Computed values

Pr2K4Se2S5 (No. 3), gap: HSE06, wavelength: 589, thickness: 500 / r2SCAN with independent particles and HSE06's gap / difference in optical absorption threshold between polarizations 0.72 eV / absorption coefficient at 589 nm 3.97 per μm / maximum theoretical power conversion efficiency (PCE) of a solar absorber layer 500 nm thick 19.2 % / ε∞ (IPA) 4.76